DFT (r2SCAN) run on NaInF2 (#166) finished: cell volume (hexagonal axes) = 178.1 Å³, number of formula units Z = 3, volume per atom = 14.84 Å³
DFT (PBEsol) run on Mg2Pd2Ga3 (#12) finished: cell volume (Z = 2) = 235.3 Å³, volume per atom = 16.80 Å³
PBEsol+D3(BJ) run on B4P3Sb (P3m1) finished: cell volume = 101.8 Å³, number of formula units Z = 1
r2SCAN+U run on V2ReBr8 (#12) finished: cell volume = 615.8 Å³, number of atoms in the cell = 22
DFT (PBEsol) run on TaV3O8 (#65) finished: cell volume (24 atoms) = 245.4 Å³
DFT (r2SCAN) run on PdGa2O3 (#4) finished: cell volume (Z = 12) = 822.2 Å³
PET-OMat-S (machine-learned potential) run on ZrTaNb4N6 (#12) finished: cell volume = 269.0 Å³, number of atoms in the cell = 24, volume per atom = 11.21 Å³
DFT (r2SCAN) run on δ′-Ti2N finished: cell volume = 151.0 Å³, number of formula units Z = 4, volume per atom = 12.58 Å³
r2SCAN+U run on Ti2Ge2O5 (#115) finished: cell volume = 941.0 Å³, number of formula units Z = 8, volume per atom = 13.07 Å³
DFT (PBEsol) run on W2Ni (Cmmm) finished: cell volume (12 atoms) = 167.0 Å³
DFT (r2SCAN) run on Y6Ge3AsS2 (#12) finished: cell volume (24 atoms) = 576.7 Å³, volume per atom = 24.03 Å³
rev-vdW-DF2 run on W2VSnTe8 (#156) finished: cell volume = 319.2 Å³, number of formula units Z = 1